DFT results

According to r2SCAN+rVV10, ScTiTe4 (P2/m, #10) has an E_above_hull of 53 meV per atom, a cohesive energy (E_coh) of 4.15 eV atom⁻¹, a N(EF) of 0.33 per eV per atom, a bare electronic specific heat coefficient γ of 4.68 mJ/(mol K²), a ρ_calc of 5.81 g/cc and a formation energy E_f calculated with spin–orbit coupling (SOC) of -0.968 eV atom⁻¹.

At the DFT (r2SCAN) level, CsRu2As2 (I4/mmm, #139) shows an E_above_hull of 0.0 meV per atom, a cohesive energy (E_coh) of 4.30 eV atom⁻¹, a N(EF) of 0.56 per eV per atom, a bare electronic specific heat coefficient γ of 6.60 mJ/(mol K²) and a ρ_calc of 6.61 g/cc.

According to DFT (r2SCAN), Tc2P3 (C2/m, #12) has an E_above_hull of 0.0 meV per atom, a cohesive energy (E_coh) of 5.13 eV atom⁻¹, a N(EF) of 0.27 per eV per atom, a bare electronic specific heat coefficient γ of 3.20 mJ/(mol K²) and a ρ_calc of 6.69 g/cc.

At the DFT (r2SCAN) level, La2Cu3AuGa4 (P-4m2) shows an E_above_hull of 35 meV per atom, a cohesive energy (E_coh) of 3.98 eV atom⁻¹, a N(EF) of 0.60 per eV per atom, a bare electronic specific heat coefficient γ of 14.1 mJ/(mol K²), a ρ_calc of 8.29 g/cc and a formation energy E_f calculated with spin–orbit coupling (SOC) of -0.554 eV atom⁻¹.

According to DFT (r2SCAN), NaPtIrO6 (P-31c, #163) has an E_above_hull of 66 meV per atom, a cohesive energy (E_coh) of 4.24 eV atom⁻¹, a N(EF) of 0.40 per eV per atom, a bare electronic specific heat coefficient γ of 8.55 mJ/(mol K²), a ρ_calc of 7.21 g/cc and a formation energy E_f calculated with spin–orbit coupling (SOC) of -0.835 eV atom⁻¹.

At the DFT (r2SCAN) level, Y3Ag4Al4 (Immm) shows an E_above_hull of 57 meV per atom, a cohesive energy (E_coh) of 3.87 eV atom⁻¹, a N(EF) of 0.48 per eV per atom, a bare electronic specific heat coefficient γ of 12.5 mJ/(mol K²) and a ρ_calc of 5.88 g/cc.

According to DFT (r2SCAN), Ba4PdAg3 (Pmm2, #25) has an E_above_hull of 8 meV per atom, a cohesive energy (E_coh) of 2.95 eV atom⁻¹, a N(EF) of 0.72 per eV per atom, a bare electronic specific heat coefficient γ of 13.60 mJ/(mol K²) and a ρ_calc of 5.84 g/cc.

At the r2SCAN+rVV10 level, AgScSn2Te4 (P2/m, #10) shows an E_above_hull of 73 meV per atom, a cohesive energy (E_coh) of 3.58 eV atom⁻¹, a N(EF) of 0.016 per eV per atom, a bare electronic specific heat coefficient γ of 0.32 mJ/(mol K²), a ρ_calc of 6.47 g/cc and a formation energy E_f calculated with spin–orbit coupling (SOC) of -0.524 eV atom⁻¹.

According to DFT (r2SCAN), Y2PS (R-3m, #166) has an E_above_hull of 0.0 meV per atom, a cohesive energy (E_coh) of 5.79 eV atom⁻¹, a N(EF) of 0.31 per eV per atom, a bare electronic specific heat coefficient γ of 2.96 mJ/(mol K²) and a ρ_calc of 4.53 g/cc.

According to DFT (r2SCAN), Fe9Ge (C2/m, #12) has an E_above_hull of 0.0 meV per atom, a cohesive energy (E_coh) of 4.64 eV atom⁻¹, a N(EF) of 0.42 per eV per atom, a bare electronic specific heat coefficient γ of 9.9 mJ/(mol K²) and a ρ_calc of 8.09 g/cc. In experiments on Fe0.9Ge0.1 (α solid solution, Im-3m), the density is 7.97 g/cm³ (heat treated at 1000 C).

At the DFT (r2SCAN) level, ScMg3Ag2 (Pmc2_1, #26) shows an E_above_hull of 24 meV per atom, a cohesive energy (E_coh) of 2.64 eV atom⁻¹, a N(EF) of 0.53 per eV per atom, a bare electronic specific heat coefficient γ of 7.44 mJ/(mol K²) and a ρ_calc of 4.57 g/cc.

At the DFT (r2SCAN) level, Ta5Nb4Mo (P4/mmm) shows an E_above_hull of 20 meV per atom, a cohesive energy (E_coh) of 7.15 eV atom⁻¹, a N(EF) of 1.25 per eV per atom, a bare electronic specific heat coefficient γ of 29.5 mJ/(mol K²), a ρ_calc of 12.84 g/cc and a formation energy E_f calculated with spin–orbit coupling (SOC) of -0.036 eV atom⁻¹.

At the DFT (r2SCAN) level, Ti4GaSn (P-6m2, #187) shows an E_above_hull of 41 meV per atom, a cohesive energy (E_coh) of 4.54 eV atom⁻¹, a N(EF) of 0.61 per eV per atom, a bare electronic specific heat coefficient γ of 8.58 mJ/(mol K²), a ρ_calc of 6.12 g/cc and a formation energy E_f calculated with spin–orbit coupling (SOC) of -0.396 eV atom⁻¹.

According to DFT (r2SCAN), LaMnCoC2 (I-4m2, #119) has an E_above_hull of 127 meV per atom, a cohesive energy (E_coh) of 5.59 eV atom⁻¹, a N(EF) of 0.36 per eV per atom, a bare electronic specific heat coefficient γ of 4.25 mJ/(mol K²) and a ρ_calc of 7.32 g/cc.

At the DFT (r2SCAN) level, Sc4Rh2PtSn (R-3m, #166) shows an E_above_hull of 100 meV per atom, a cohesive energy (E_coh) of 5.45 eV atom⁻¹, a N(EF) of 0.40 per eV per atom, a bare electronic specific heat coefficient γ of 7.60 mJ/(mol K²), a ρ_calc of 7.93 g/cc and a formation energy E_f calculated with spin–orbit coupling (SOC) of -0.953 eV atom⁻¹.

According to DFT (r2SCAN), TiCrCo (Imma, #74) has an E_above_hull of 214 meV per atom, a cohesive energy (E_coh) of 4.36 eV atom⁻¹, a N(EF) of 0.80 per eV per atom, a bare electronic specific heat coefficient γ of 5.64 mJ/(mol K²) and a ρ_calc of 6.80 g/cc.

At the DFT (r2SCAN) level, NiIr2Ga3 (P-3m1, #164) shows an E_above_hull of 57 meV per atom, a cohesive energy (E_coh) of 4.95 eV atom⁻¹, a N(EF) of 0.25 per eV per atom, a bare electronic specific heat coefficient γ of 3.54 mJ/(mol K²), a ρ_calc of 13.49 g/cc and a formation energy E_f calculated with spin–orbit coupling (SOC) of -0.365 eV atom⁻¹.

According to DFT (r2SCAN), HfZr2IrAg2Al3 (Amm2, #38) has an E_above_hull of 75 meV per atom, a cohesive energy (E_coh) of 5.12 eV atom⁻¹, a N(EF) of 0.64 per eV per atom, a bare electronic specific heat coefficient γ of 13.59 mJ/(mol K²), a ρ_calc of 8.64 g/cc and a formation energy E_f calculated with spin–orbit coupling (SOC) of -0.525 eV atom⁻¹.

At the DFT (r2SCAN) level, Zr6Bi2Sb (P-62m, #189) shows an E_above_hull of 33 meV per atom, a cohesive energy (E_coh) of 5.08 eV atom⁻¹, a N(EF) of 0.88 per eV per atom, a bare electronic specific heat coefficient γ of 18.63 mJ/(mol K²), a ρ_calc of 8.50 g/cc and a formation energy E_f calculated with spin–orbit coupling (SOC) of -0.472 eV atom⁻¹.

At the DFT (r2SCAN) level, TiCrNi6 (P-6m2, #187) shows an E_above_hull of 34 meV per atom, a cohesive energy (E_coh) of 4.71 eV atom⁻¹, a N(EF) of 0.94 per eV per atom, a bare electronic specific heat coefficient γ of 17.76 mJ/(mol K²) and a ρ_calc of 8.39 g/cc.

According to DFT (r2SCAN), Ba3LaIr2O9 (P6_3/mmc, #194) has an E_above_hull of 0.0 meV per atom, a cohesive energy (E_coh) of 5.63 eV atom⁻¹, a N(EF) of 0.31 per eV per atom, a bare electronic specific heat coefficient γ of 10.9 mJ/(mol K²), a ρ_calc of 7.75 g/cc and a formation energy E_f calculated with spin–orbit coupling (SOC) of -2.319 eV atom⁻¹.

According to DFT (r2SCAN), Y5Rh6In (Immm, #71) has an E_above_hull of 13 meV per atom, a cohesive energy (E_coh) of 5.48 eV atom⁻¹, a N(EF) of 0.39 per eV per atom, a bare electronic specific heat coefficient γ of 11.0 mJ/(mol K²) and a ρ_calc of 8.46 g/cc.

At the DFT (r2SCAN) level, ScNiZn5 (P4/mmm) shows an E_above_hull of 68 meV per atom, a cohesive energy (E_coh) of 2.53 eV atom⁻¹, a N(EF) of 0.48 per eV per atom, a bare electronic specific heat coefficient γ of 7.98 mJ/(mol K²) and a ρ_calc of 6.59 g/cc.

According to DFT (r2SCAN), CaAu9Bi2 (R-3m, #166) has an E_above_hull of 35 meV per atom, a cohesive energy (E_coh) of 3.32 eV atom⁻¹, a N(EF) of 0.37 per eV per atom, a bare electronic specific heat coefficient γ of 10.3 mJ/(mol K²), a ρ_calc of 14.6 g/cc and a formation energy E_f calculated with spin–orbit coupling (SOC) of -0.183 eV atom⁻¹.

At the DFT (r2SCAN) level, La3Ni2Pd2Ge4 (Immm, #71) shows an E_above_hull of 0.0 meV per atom, a cohesive energy (E_coh) of 4.95 eV atom⁻¹, a N(EF) of 0.65 per eV per atom, a bare electronic specific heat coefficient γ of 16.9 mJ/(mol K²) and a ρ_calc of 7.71 g/cc.

According to DFT (r2SCAN), ZrRh2Pt (P4/mmm, #123) has an E_above_hull of 0.0 meV per atom, a cohesive energy (E_coh) of 6.47 eV atom⁻¹, a N(EF) of 0.62 per eV per atom, a bare electronic specific heat coefficient γ of 5.84 mJ/(mol K²), a ρ_calc of 13.2 g/cc and a formation energy E_f calculated with spin–orbit coupling (SOC) of -0.906 eV atom⁻¹.

According to DFT (r2SCAN), Sc2Ir5Ge (Pbam, #55) has an E_above_hull of 0.0 meV per atom, a cohesive energy (E_coh) of 6.72 eV atom⁻¹, a N(EF) of 0.25 per eV per atom, a bare electronic specific heat coefficient γ of 4.72 mJ/(mol K²), a ρ_calc of 15.51 g/cc and a formation energy E_f calculated with spin–orbit coupling (SOC) of -0.749 eV atom⁻¹.

At the r2SCAN+rVV10 level, Ba3O (Cmme, #67) shows an E_above_hull of 37 meV per atom, a cohesive energy (E_coh) of 3.76 eV atom⁻¹, a N(EF) of 0.83 per eV per atom, a bare electronic specific heat coefficient γ of 7.84 mJ/(mol K²) and a ρ_calc of 3.30 g/cc.

At the DFT (r2SCAN) level, Sc2TaCo3 (Cmmm) shows an E_above_hull of 0.0 meV per atom, a cohesive energy (E_coh) of 5.33 eV atom⁻¹, a N(EF) of 0.33 per eV per atom, a bare electronic specific heat coefficient γ of 4.68 mJ/(mol K²), a ρ_calc of 8.18 g/cc and a formation energy E_f calculated with spin–orbit coupling (SOC) of -0.303 eV atom⁻¹.

According to DFT (r2SCAN), Sc2CoNiGa10 (P4/mmm, #123) has an E_above_hull of 0.0 meV per atom, a cohesive energy (E_coh) of 3.73 eV atom⁻¹, a N(EF) of 0.25 per eV per atom, a bare electronic specific heat coefficient γ of 8.3 mJ/(mol K²) and a ρ_calc of 6.78 g/cc.

According to DFT (r2SCAN), Pd6Au3Al (P21/m) has an E_above_hull of 1 meV per atom, a cohesive energy (E_coh) of 4.17 eV atom⁻¹, a N(EF) of 0.49 per eV per atom, a bare electronic specific heat coefficient γ of 11.5 mJ/(mol K²), a ρ_calc of 13.43 g/cc and a formation energy E_f calculated with spin–orbit coupling (SOC) of -0.330 eV atom⁻¹.

According to DFT (r2SCAN), Pu2H3Cl (P-3m1, #164) has an E_above_hull of 58 meV per atom, a cohesive energy (E_coh) of 3.46 eV atom⁻¹, a N(EF) of 0.57 per eV per atom, a bare electronic specific heat coefficient γ of 8.10 mJ/(mol K²), a ρ_calc of 9.87 g/cc and a formation energy E_f calculated with spin–orbit coupling (SOC) of -0.936 eV atom⁻¹.